wurtzite ZnO (space group P63mc) by MACE-MPA-0 (machine-learned potential) => cell volume 49.66 Å³, number of formula units Z 2
wurtzite aluminium arsenide by PET-OMat-S (machine-learned potential) => unit-cell volume (Z = 2) 94.22 Å³, volume per atom 23.55 Å³
Ga2N4SiZn (space group I-42m, no. 121) by r²SCAN+D3(BJ) => conventional cell volume 170.9 Å³, number of formula units Z 2
Ge4Nb2TaZr3 (space group P2/m, no. 10) by SevenNet-l3i5 (machine-learned potential) => conventional cell volume 183.3 Å³, number of formula units Z 1, volume per atom 18.33 Å³
In2GeS (space group I-42d) by DFT-r2SCAN => cell volume 444.9 Å³, number of formula units Z 4
Sn (space group Pm-3m) by DFT (LDA) => unit cell volume (1 atom) 26.98 Å³
palladium(IV) fluoride (space group Fdd2, no. 43) by r²SCAN+rVV10 => cell volume V 481.6 Å³, number of formula units Z 8
Cu3KTe3 (space group Fmmm, no. 69) by r²SCAN+rVV10 => cell volume V 1475 Å³, number of formula units Z 8
O3Zr4 (space group R-3m, no. 166) by DFT-r2SCAN => cell volume (hexagonal axes) 329.5 Å³, number of atoms in the cell 21
CuPd3O4 (space group Cmmm) by r²SCAN+U => conventional cell volume 193.1 Å³, number of atoms in the cell 16
pyrite-type platinum diphosphide (space group Pa-3, no. 205) by r²SCAN+rVV10 => unit cell volume 186.4 Å³, number of formula units Z 4
O8Si3Sn (space group C2, no. 5) by rigid-ion Morse (force field) => unit cell volume 354.5 Å³, number of formula units Z 2
Au3Ta (space group Fm-3m, no. 225) by DFT-HSE06 => unit-cell volume 275.6 Å³, number of atoms in the cell 16
La2C2O (space group C2/c) by DFT-r2SCAN => unit cell volume 382.5 Å³, number of atoms in the cell 20
common salt by SevenNet-0 (machine-learned potential) => unit cell volume (Z = 4) 184.0 Å³, volume per atom 23.00 Å³
AlCu (space group C2/m, no. 12) by EAM (force field) => unit cell volume (Z = 8) 209.3 Å³
Au2SSe3Tl2 (space group Amm2, no. 38) by DFT-r2SCAN => unit cell volume 434.2 Å³, number of atoms in the cell 16, volume per atom 27.14 Å³
ScZn4Zr (space group P6_3mc, no. 186) by DFT-HSE06 => unit cell volume (Z = 2) 203.5 Å³
HfSiO4 (space group I41/amd) by DFT (LDA) => unit cell volume (24 atoms) 251.3 Å³
gamma-copper monoiodide by optB88-vdW => cell volume V 231.4 Å³, number of atoms in the cell 8
U5Ge4 (space group P63/mcm) by DFT-r2SCAN => unit cell volume (Z = 2) 416.3 Å³
plumbous oxide (space group Amm2, no. 38) by DFT-HSE06 => unit cell volume 321.9 Å³, number of formula units Z 6
Pb2Y (space group P2_1/m, no. 11) by MACE-MPA-0 (machine-learned potential) => unit cell volume (6 atoms) 174.4 Å³
beta-stannous telluride by MS2 => conventional cell volume (8 atoms) 247.4 Å³